Computed values

With LDA, we obtain for hcp Mg (P63/mmc) (remark: doubtful) an avg. Fermi velocity vF of 9.279 10⁵ m/s. Calculations on B2 CoAl (Pm-3m) with PBEsol (remark: doubtful) yield an avg. Fermi velocity vF of 2.957 10⁵ m/s. With PBE, we obtain for dhcp silver (started as P63/mmc) (remark: doubtful) an avg. Fermi velocity vF of 13.39 10⁵ m/s and an energy relative to the face-centred cubic (fcc) structure of -2.08 meV atom⁻¹. Calculations on NiAs-type titanium arsenide with r2SCAN (remark: doubtful) yield an avg. Fermi velocity vF of 2.896 10⁵ m/s. Calculations on OsTi (Pm-3m, cubic) (on the lattice of HfOs) with rev-vdW-DF2 (remark: doubtful) yield an avg. Fermi velocity vF of 5.153 10⁵ m/s. With optB88-vdW, we obtain for L12 Pt3Sc (remark: doubtful) an avg. Fermi velocity vF of 3.839 10⁵ m/s. With PBEsol, we obtain for B2 CuPd (at 5 GPa) an avg. Fermi velocity vF of 3.740 10⁵ m/s, a direction-averaged Drude plasma frequency of 6.098 eV and an orientation-averaged ρλ product of 8.302 10⁻¹⁶ Ω m². Calculations on TaGa3 (I4/mmm) (on the lattice of TaAl3) with PBE (remark: doubtful) yield an avg. Fermi velocity vF of 3.627 10⁵ m/s. With RPBE+SOC, we obtain for AlIn (Fd-3m, cubic) (remark: doubtful) an avg. Fermi velocity vF of 12.35 10⁵ m/s.